First-principles data

We ran r2SCANh on the yttrium iron boride Y₂Fe₁₄B (space group P4₂/mnm) (remark: perhaps far from converged in the k-mesh) and found that its T_Debye is 443 K. Measurements on Y2Fe14B (P42/mnm) find a Debye temperature of 429 K (298 K).
We ran HSEsol on AlB2-type tantalum diboride (space group P6/mmm) and found that its T_Debye is 679 K. Experiment gives it a Debye temperature of 452 K (calorimetric, low-temperature heat capacity).